the (1 0 0) Cs3NpO4(OH)2·3H2O surface (#15) (top layer a half-occupied layer of CsO, then H) was studied in DFT (r2SCAN), where its surface formation energy equals 0.27 J/m².
Rb2NpPuO6 (Fm-3m) was studied in r²SCAN+U, where its maximum spin moment within an atomic sphere equals 3.53 Bohr magnetons.
Within r²SCAN+rVV10, Cs6H3ClF2 (#12) is found to have a conduction-band effective mass along b of 0.47 m_0, a conduction-band effective mass at 15° from [101] of 0.59 m_0 and a conduction-band effective mass at 26° from [10−1] of 1.2 m_0.
Au2YSb (#139) was studied in DFT (r2SCAN), where its elastic tensor component C11 equals 120 GPa, its elastic tensor component C12 equals 78.2 GPa, its elastic tensor component C13 equals 85.9 GPa, its elastic tensor component C33 equals 116 GPa, its elastic tensor component C44 equals 25.1 GPa and its elastic tensor component C66 equals 28.1 GPa.
Within DFT (r2SCAN), FeRh3Ga4 (P4/mmm) is found to have a Ga 4p orbital occupancy per atom of 2.1 and a band center ε_4p − EF of occupied Ga states of -4.67 eV.
Within DFT (r2SCAN), GaV3C2 (#194) is found to have an elastic tensor component C11 of 417 GPa, an elastic tensor component C12 of 97.8 GPa, an elastic tensor component C13 of 134 GPa, an elastic tensor component C33 of 374 GPa and an elastic tensor component C44 of 161 GPa.
RhCoMnHf (#216) was studied in DFT (PBEsol), where its density of states within about 0.2 eV of the Fermi energy equals 0.531 states/eV per atom, its average Fermi velocity equals 3.112 10⁵ m/s, its electron spin polarization in an energy window around EF equals 3.40 %, its shear modulus (VRH average) equals 60.17 GPa, its E_Hill equals 162.9 GPa and its single-crystal elastic constant C11 equals 228.3 GPa.
Within DFT (r2SCAN), TiCoIr2 (P4/mmm) is found to have a L* of 81, a colour parameter a* of -1, a CIELAB yellow-blue coordinate b* of -5 and a CIELAB chroma of 5.
BiOF (R-3m) was studied in DFT (r2SCAN), where its F 2p orbital occupancy per atom equals 5.7 and its F 2p-band center vs. VBM (occupied states) equals -3.48 eV.
Within DFT (PBEsol), CdMnTe2 (Cm) is found to have a mh* (harmonic average over directions) of 0.495 m_0 and a largest local spin magnetic moment μ_spin of 4.007 Bohr magnetons.
chalcopyrite MgSiAs2 was studied in DFT (r2SCAN), where its calculated density equals 3.59 g/cm³, its formation energy ΔEcp relative to the most competing phases equals -21 meV/atom and its cohesive energy equals 3.45 eV per atom.
Within r²SCAN+rVV10, CsFeS2 (Immm) (remark: without LO-TO splitting) is found to have an ω_max(Γ) of 392 cm^-1.
trigonal silica(10-10) deposited on cubic hafnium oxide (110) was studied in r²SCAN+rVV10, where its shortest interatomic distance across the interface equals 1.62 Å.
ThTeSe2 (Pm) was studied in hybrid DFT (HSE06), where its theoretical E_gap equals 1.32 eV.
BiAu2Ca (#225) was studied in DFT (r2SCAN), where its mean atoms-in-molecules (AIM) basin volume for Ca equals 13.2 Å3, its mean atoms-in-molecules (AIM) basin volume for Au equals 26.7 Å3 and its mean atoms-in-molecules (AIM) basin volume for Bi equals 25.7 Å3.
Within r²SCAN+rVV10, hafnium nitride (100)/1L-WSSe (S side down) is found to have a Wad (unrelaxed) of 1.381 J/m², an interface distance d of 2.815 Å, a WF of the contact of 2.245 eV and a ΔE_vac on adding the sheet of 1.572 eV.
ScTiAg4 (P4/mmm) was studied in DFT (r2SCAN), where its modulus of rigidity equals 32.3 GPa, its E-modulus equals 88.2 GPa, its ν equals 0.36, its calculated density equals 8.19 g/cm³, its bulk modulus of elasticity equals 109 GPa and its universal anisotropy index (5G_V/GR + KV/KR − 6) equals 15.
Ag4NaCl5 (#139) was studied in HISS+SOC, where its lowest optical phonon frequency at Γ (imaginary shown as negative) equals 26.10 cm^-1.
A neutral Si vacancy in orthorhombic MnCoSi (Pnma) (Si-rich) was studied in DFT (r2SCAN), where its E_f (unrelaxed) equals 3.41 eV and its net moment change equals 1.5 Bohr magnetons.
Within r²SCAN+rVV10, C5H16N2O11S2U (#2) is found to have a hole effective mass mh* at 3° to the [11−1] axis of 12 m_0 and a hole effective mass mh* at 20° to the [1−11] axis of 32 m_0.
AlGaCr (#131) was studied in DFT (r2SCAN), where its net magnetization equals 0.00 Bohr magnetons per atom.
NbIrSr2O6 (#12) was studied in DFT (r2SCAN), where its Nb–O nearest-neighbor distance equals 1.98 Å, its Ir–O nearest-neighbor distance equals 2.04 Å and its Sr–O nearest-neighbor distance equals 2.55 Å.
Within DFT (r2SCAN), AlAgClBr3 (#1) is found to have a theoretical E_gap of 3.81 eV.
Within DFT (r2SCAN), ZrZn7 (P4/mmm) is found to have an ε″ (interband, 0.5 eV) of 31, an ε″ (interband, 0.75 eV) of 24, an ε″ (interband, 1 eV) of 22, an ε″ (interband, 1.25 eV) of 26, an ε″ (interband, 1.5 eV) of 28 and an ε″ (interband, 2 eV) of 35.